First-principles data

Y$_2$Mg$_3$Pd$_2$ (space group C2/m, #12) | r2SCAN | V$_{zz}$ at the Y nucleus 1.77 ×10²¹ V/m² | η$_Q$(Y) 0.34 | V$_{zz}$ at the Pd nucleus -8.71 ×10²¹ V/m² | η$_Q$(Pd) 0.49 | size of the Pd NMR quadrupolar coupling C$_Q$ 139 MHz | highest ν$_{NQR}$(Pd) 40.0 MHz
K3MnBrF6 (space group P4/mbm) | r²SCAN+U | V$_{zz}$ at the Mn nucleus -1.00 ×10²¹ V/m² | η$_Q$(Mn) 0.74 | size of the Mn NMR quadrupolar coupling C$_Q$ 7.94 MHz | highest ν$_{NQR}$(Mn) 2.19 MHz | V$_{zz}$ at the Br nucleus -0.189 ×10²¹ V/m² | η$_Q$(Br) 0.00
HfRhPdGa (space group I-4m2) | r2SCAN | V$_{zz}$ at the Hf nucleus -4.10 ×10²¹ V/m² | η$_Q$(Hf) 0.00 | size of the Hf NMR quadrupolar coupling C$_Q$ 334 MHz | highest ν$_{NQR}$(Hf) 71.6 MHz | V$_{zz}$ at the Rh nucleus -4.60 ×10²¹ V/m² | η$_Q$(Rh) 0.00
Rb$_3$K$_4$AgCl$_8$ (space group C2/m, #12) | r²SCAN+rVV10 | V$_{zz}$ at the Ag nucleus 4.94 ×10²¹ V/m² | η$_Q$(Ag) 0.15
Pu$_7$SeBr$_{12}$ (space group R$\bar{3}$, #148) | r²SCAN+U | V$_{zz}$ at the Se nucleus -0.31 ×10²¹ V/m² | η$_Q$(Se) 0.00
Ta$_2$TeO$_8$ (space group C2/m, #12) | r2SCAN | V$_{zz}$ at the Ta nucleus -13.3 ×10²¹ V/m² | η$_Q$(Ta) 0.05 | size of the Ta NMR quadrupolar coupling C$_Q$ 1018 MHz | highest ν$_{NQR}$(Ta) 218 MHz | V$_{zz}$ at the Te nucleus -8.58 ×10²¹ V/m² | η$_Q$(Te) 0.36
Ca$_2$Cu$_3$Al$_2$ (space group C2/m, #12) | r2SCAN | V$_{zz}$ at the Ca nucleus -2.80 ×10²¹ V/m² | η$_Q$(Ca) 0.83 | size of the Ca NMR quadrupolar coupling C$_Q$ 2.76 MHz | highest ν$_{NQR}$(Ca) 0.548 MHz | V$_{zz}$ at the Al nucleus 1.85 ×10²¹ V/m² | η$_Q$(Al) 0.76
Sc$_3$AgO (space group Pm$\bar{3}$m, #221) | r2SCAN | V$_{zz}$ at the Sc nucleus -0.69 ×10²¹ V/m² | η$_Q$(Sc) 0.00 | size of the Sc NMR quadrupolar coupling C$_Q$ 3.68 MHz | highest ν$_{NQR}$(Sc) 0.789 MHz | V$_{zz}$ at the Ag nucleus 0.00 ×10²¹ V/m² | V$_{zz}$ at the O nucleus 0.00 ×10²¹ V/m²
Hf$_4$Co$_4$Si$_7$ (space group I4/mmm, #139) | r2SCAN | V$_{zz}$ at the Co nucleus -2.78 ×10²¹ V/m² | η$_Q$(Co) 0.83 | size of the Co NMR quadrupolar coupling C$_Q$ 28.2 MHz | highest ν$_{NQR}$(Co) 5.60 MHz
LaMgIrZn$_2$ (space group Imm2, #44) | r2SCAN | V$_{zz}$ at the La nucleus 8.94 ×10²¹ V/m² | η$_Q$(La) 0.22 | size of the La NMR quadrupolar coupling C$_Q$ 44.5 MHz | highest ν$_{NQR}$(La) 9.50 MHz | V$_{zz}$ at the Mg nucleus 0.78 ×10²¹ V/m² | η$_Q$(Mg) 0.55
Ca$_6$Si$_2$O (space group Fm$\bar{3}$m, #225) | r2SCAN | V$_{zz}$ at the Ca nucleus -2.94 ×10²¹ V/m² | η$_Q$(Ca) 0.00 | size of the Ca NMR quadrupolar coupling C$_Q$ 2.90 MHz | highest ν$_{NQR}$(Ca) 0.622 MHz | V$_{zz}$ at the Si nucleus 0.00 ×10²¹ V/m² | V$_{zz}$ at the O nucleus 0.00 ×10²¹ V/m²
CuPt$_3$O$_6$ (space group Cmmm, #65) | r²SCAN+U | V$_{zz}$ at the Cu nucleus -18.6 ×10²¹ V/m² | η$_Q$(Cu) 0.13 | size of the Cu NMR quadrupolar coupling C$_Q$ 99.0 MHz | highest ν$_{NQR}$(Cu) 49.6 MHz
Rb$_2$NaMgBr$_5$ (space group Cmc2$_1$, #36) | r²SCAN+rVV10 | V$_{zz}$ at the Na nucleus -1.26 ×10²¹ V/m² | η$_Q$(Na) 0.76 | size of the Na NMR quadrupolar coupling C$_Q$ 3.17 MHz | highest ν$_{NQR}$(Na) 1.73 MHz | V$_{zz}$ at the Mg nucleus -0.89 ×10²¹ V/m² | η$_Q$(Mg) 0.65
Fr$_2$PbTe$_2$ (space group Ibam, #72) | r²SCAN+rVV10 | V$_{zz}$ at the Fr nucleus -6.83 ×10²¹ V/m² | η$_Q$(Fr) 0.08 | V$_{zz}$ at the Pb nucleus -4.94 ×10²¹ V/m² | η$_Q$(Pb) 0.10 | V$_{zz}$ at the Te nucleus -17.3 ×10²¹ V/m² | η$_Q$(Te) 0.72
LaHfCu (space group P4/nmm) | r2SCAN | V$_{zz}$ at the La nucleus -21.9 ×10²¹ V/m² | η$_Q$(La) 0.00 | size of the La NMR quadrupolar coupling C$_Q$ 109 MHz | highest ν$_{NQR}$(La) 23.4 MHz | V$_{zz}$ at the Hf nucleus 16.9 ×10²¹ V/m² | η$_Q$(Hf) 0.00
Sc$_3$Cu$_7$Zn$_2$ (space group R$\bar{3}$m, #166) | r2SCAN | V$_{zz}$ at the Zn nucleus -3.50 ×10²¹ V/m² | η$_Q$(Zn) 0.00 | size of the Zn NMR quadrupolar coupling C$_Q$ 10.3 MHz | highest ν$_{NQR}$(Zn) 3.10 MHz
Y2PdPt4Si3 (space group P-4m2) | r2SCAN | V$_{zz}$ at the Y nucleus 4.10 ×10²¹ V/m² | η$_Q$(Y) 0.05 | V$_{zz}$ at the Pd nucleus 1.19 ×10²¹ V/m² | η$_Q$(Pd) 0.00 | size of the Pd NMR quadrupolar coupling C$_Q$ 18.9 MHz | highest ν$_{NQR}$(Pd) 5.68 MHz
Li$_4$UTi$_3$S$_8$ (space group R$\bar{3}$m, #166) | r2SCAN | V$_{zz}$ at the Ti nucleus 4.06 ×10²¹ V/m² | η$_Q$(Ti) 0.22 | size of the Ti NMR quadrupolar coupling C$_Q$ 24.2 MHz | highest ν$_{NQR}$(Ti) 5.17 MHz
Zr$_3$Mo (space group Imm2, #44) | r2SCAN | V$_{zz}$ at the Mo nucleus 7.23 ×10²¹ V/m² | η$_Q$(Mo) 0.23 | size of the Mo NMR quadrupolar coupling C$_Q$ 3.84 MHz | highest ν$_{NQR}$(Mo) 1.14 MHz
Ca$_2$Zr$_2$BiSb (space group P4mm, #99) | r²SCAN+rVV10 | V$_{zz}$ at the Zr nucleus 3.32 ×10²¹ V/m² | η$_Q$(Zr) 0.17 | size of the Zr NMR quadrupolar coupling C$_Q$ 14.1 MHz | highest ν$_{NQR}$(Zr) 4.22 MHz | V$_{zz}$ at the Bi nucleus 4.79 ×10²¹ V/m² | η$_Q$(Bi) 0.00
ScNiRh$_4$In$_2$ (space group P4/mmm, #123) | r2SCAN | V$_{zz}$ at the Sc nucleus -0.04 ×10²¹ V/m² | η$_Q$(Sc) 0.00 | size of the Sc NMR quadrupolar coupling C$_Q$ 0.226 MHz | highest ν$_{NQR}$(Sc) 0.048 MHz | V$_{zz}$ at the Ni nucleus 8.62 ×10²¹ V/m² | η$_Q$(Ni) 0.00
Ba$_2$AgSn (space group P2$_1$/m, #11) | r2SCAN | V$_{zz}$ at the Ag nucleus 14.6 ×10²¹ V/m² | η$_Q$(Ag) 0.84 | V$_{zz}$ at the Sn nucleus -7.82 ×10²¹ V/m² | η$_Q$(Sn) 0.31
LaAg$_2$TeO$_6$ (space group P2$_1$/c, #14) | r2SCAN | V$_{zz}$ at the Te nucleus 6.01 ×10²¹ V/m² | η$_Q$(Te) 0.41
Hf$_4$GeP (space group P4/mcc, #124) | r2SCAN | V$_{zz}$ at the Hf nucleus -5.74 ×10²¹ V/m² | η$_Q$(Hf) 0.98 | size of the Hf NMR quadrupolar coupling C$_Q$ 468 MHz | highest ν$_{NQR}$(Hf) 90.0 MHz | V$_{zz}$ at the Ge nucleus 12.5 ×10²¹ V/m² | η$_Q$(Ge) 0.00
Sc$_2$RuAl (space group P4/mmm, #123) | r2SCAN | V$_{zz}$ at the Sc nucleus 0.40 ×10²¹ V/m² | η$_Q$(Sc) 0.00 | size of the Sc NMR quadrupolar coupling C$_Q$ 2.12 MHz | highest ν$_{NQR}$(Sc) 0.455 MHz | V$_{zz}$ at the Ru nucleus 4.06 ×10²¹ V/m² | η$_Q$(Ru) 0.00
Fe$_2$Ga (space group Pnma, #62) | r2SCAN | V$_{zz}$ at the Ga nucleus -3.01 ×10²¹ V/m² | η$_Q$(Ga) 0.75 | size of the Ga NMR quadrupolar coupling C$_Q$ 12.5 MHz | highest ν$_{NQR}$(Ga) 6.78 MHz
Cr$_5$SnSe$_8$ (space group Cm, #8) | r2SCAN | V$_{zz}$ at the Sn nucleus 4.72 ×10²¹ V/m² | η$_Q$(Sn) 0.24
SrAmVO$_4$ (space group I4mm, #107) | r²SCAN+U | V$_{zz}$ at the Sr nucleus -4.24 ×10²¹ V/m² | η$_Q$(Sr) 0.00 | size of the Sr NMR quadrupolar coupling C$_Q$ 31.3 MHz | highest ν$_{NQR}$(Sr) 5.22 MHz | V$_{zz}$ at the V nucleus 0.03 ×10²¹ V/m²
La$_2$PdPt (space group R$\bar{3}$m, #166) | r2SCAN | V$_{zz}$ at the La nucleus 0.06 ×10²¹ V/m² | η$_Q$(La) 0.00 | size of the La NMR quadrupolar coupling C$_Q$ 0.323 MHz | highest ν$_{NQR}$(La) 0.069 MHz | V$_{zz}$ at the Pd nucleus -0.66 ×10²¹ V/m² | η$_Q$(Pd) 0.00
ScHf4Ti (space group C2) | r2SCAN | V$_{zz}$ at the Sc nucleus 2.03 ×10²¹ V/m² | η$_Q$(Sc) 0.35 | size of the Sc NMR quadrupolar coupling C$_Q$ 10.8 MHz | highest ν$_{NQR}$(Sc) 2.29 MHz | V$_{zz}$ at the Ti nucleus 2.56 ×10²¹ V/m² | η$_Q$(Ti) 0.48
Fe$_5$Sn(PO$_4$)$_6$ (space group R3, #146) | r²SCAN+U | V$_{zz}$ at the Sn nucleus 2.61 ×10²¹ V/m² | η$_Q$(Sn) 0.18
MnNb$_4$O$_{12}$ (space group P1, #1) | r²SCAN+U | V$_{zz}$ at the Mn nucleus -1.82 ×10²¹ V/m² | η$_Q$(Mn) 0.60 | size of the Mn NMR quadrupolar coupling C$_Q$ 14.6 MHz | highest ν$_{NQR}$(Mn) 4.12 MHz